crystal & symmetry & case & theory & result \\
\hline
Sn3Co8Mn4Si & R-3m, no. 166 & - & r²SCAN & average DOS within approximately ±0.4 eV of the Fermi level 0.449 states/eV per atom; spin polarization near EF 24.89 %; largest local spin magnetic moment μ_spin 3.449 Bohr magnetons \\
AlCo8NbTi2 & Fmmm, no. 69 & (001) biaxial strain, ε = -1% & PBEsol & average DOS within approximately ±0.4 eV of the Fermi level 1.027 states/eV per atom; total energy per atom referenced to zero strain 2.459 meV atom⁻¹; average in-plane stress (σxx + σyy)/2 (tensile > 0) -3.469 GPa \\
Mo2Zr3HfSi4 & Imma, no. 74 & - & r²SCAN & average DOS within approximately ±0.4 eV of the Fermi level 0.359 states/eV per atom; energy relative to the Amm2 ordering 0.069 meV atom⁻¹ \\
La2Sc2Bi2P & I4/mmm & - & optPBE-vdW & average DOS within approximately ±0.4 eV of the Fermi level 0.964 states/eV per atom \\